Ra2RhNbO6 (Fm-3m) by DFT (r2SCAN) -> average Bader charge of Ra 1.63 e, average Bader charge of Rh 1.40 e, average Bader charge of Nb 2.74 e, average Bader charge of O -1.23 e
HfVB4 (Immm) by DFT (r2SCAN) -> average Bader charge of Hf 1.73 e, average Bader charge of V 1.26 e, average Bader charge of B -0.75 e
Ba3Bi2ThO9 (P-3m1) by DFT (r2SCAN) -> average Bader charge of Ba 1.61 e, average Bader charge of Bi 2.21 e, average Bader charge of Th 2.67 e, average Bader charge of O -1.33 e
La3CuZn3 (Imm2) by DFT (r2SCAN) -> average Bader charge of La 1.14 e, average Bader charge of Cu -0.81 e, average Bader charge of Zn -0.87 e